Calculated properties

According to r²SCAN, La4Ir2Sn3Ge2 (space group C2/m) has a σ_abs/V for a small spherical nanoparticle in water at λ = 400–700 nm of 14 μm²/μm³ and a σ_abs/V for a small spherical nanoparticle in water at λ = 700–1350 nm of 5.4 μm²/μm³.
According to r2SCAN+rVV10, Rb6H4S (space group #63) has an electron DOS mass mde of 1.9 m_0, a Nc at 300 K of 6.4e+19 cm⁻³, an energy offset of the second conduction band from the first of 0.00 eV, a hole eff. mass of 3.5 m_0, a hole DOS mass mdh of 8.2 m_0 and an effective density of states in the valence band at 300 K of 5.8e+20 cm⁻³.
According to r2SCAN+rVV10, Rb2Cu2USe4 (space group C2/m) has a distance to the convex hull of 0.0 meV per atom, a crystal binding energy relative to isolated atoms of 4.14 eV/atom, a calculated density of 6.08 g/cc and an energy of formation including the spin-orbit interaction of -1.168 eV/atom.
At the HSE06 level, Hf2AgTeO8 (space group #65) shows a calculated band gap of 2.09 eV.
According to r²SCAN, Cu6Ca3P5 (space group #59) has a ρλ along the worst axis of 54.6 ×10⁻¹⁶ Ω m².
At the r2SCAN+rVV10 level, melt-quenched amorphous (ZrO2)0.408(HfO2)0.366(TiO2)0.178(La2O3)0.047 (remark: a learned potential made the glass) shows a Cahill–Pohl κ_min at 300 K of 0.96 W/(m·K), a Cahill-Pohl minimum thermal conductivity at high temperature of 1.1 W/(m·K), a speed of sound (longitudinal) of 5.17 km/s and a transverse sound velocity of 2.66 km/s.
At the r2SCAN + SOC level, conduction-band electrons in In2C3N6 (space group #167) shows a 300 K Seebeck coefficient when doped to 1e+18 carriers per cubic centimeter of -485 uV/K, a 300 K Seebeck coefficient when doped to 1e+19 carriers per cubic centimeter of -289 uV/K, a 300 K Seebeck coefficient when doped to 1e+20 carriers per cubic centimeter of -118 uV/K and a 300 K Seebeck coefficient when doped to 1e+21 carriers per cubic centimeter of -30 uV/K.
According to r²SCAN, Ga3CuO5 (space group #62) has an average volume per atom of 10.8 A^3/atom.